r²SCAN+rVV10 gives HgY2S4 (No. 227) a DOS effective mass m_d* of the conduction band of 0.15 m0, a conduction-band effective DOS at 300 K of 1.5e+18 per cm³, an energy separation between the two lowest conduction bands of 1.56 eV, a hole mass of 0.96 m0, a m_h* (DOS) of 2.5 m0 and a 300 K effective density of valence-band states N_V of 9.8e+19 per cm³.